{"compound": "Co3RuAs12", "space_group": "R-3, #148", "method": "a learned potential, quasi-harmonic to first order, on a structure that the potential relaxed and DFT didn't", "thermal expansion along c at 300 K by a learned potential [10⁻⁶/K]": 7.5}
{"compound": "La3Au3Sb4", "space_group": "I-43d, #220", "method": "a learned potential, quasi-harmonic to first order, on a structure that the potential relaxed and DFT didn't", "thermal expansion along c at 300 K by a learned potential [10⁻⁶/K]": 11.5}